Calculated properties

At the r2SCAN with HSE06 band edges level, H at an interstitial site (H$_{\mathrm{i}}$) in CaCuAs in P6$_3$/mmc (in the growth that favours it most) shows an E$_f$(q = 0, E$_F$ = E$_{VBM}$) of 0.89 eV and an E$_f$(q = -1, E$_F$ = E$_{VBM}$) of 0.90 eV.